PBEsol+DMFT run on LaMnRuP₂ (#119) finished: largest paramagnetic-state d-shell local moment at long times = 0.537 μ_B, largest instantaneous d-electron local moment = 1.997 μ_B, effective mass enhancement = 1.345
PBEsol+DMFT run on Ta2TiC3 (P-3m1), neutral Ti vacancy, 48-atom cell finished: largest paramagnetic-state d-shell local moment at long times = 0.055 μ_B, largest instantaneous d-electron local moment = 1.490 μ_B
PBEsol+DMFT run on CoAg₇ (#225), on the lattice of CoPd7 finished: largest paramagnetic-state d-shell local moment at long times = 1.729 μ_B, largest instantaneous d-electron local moment = 1.882 μ_B, effective mass enhancement = 5.552
PBEsol+DMFT run on WRu₂ (#141) finished: largest paramagnetic-state d-shell local moment at long times = 0.095 μ_B, largest instantaneous d-electron local moment = 1.549 μ_B, effective mass enhancement = 1.141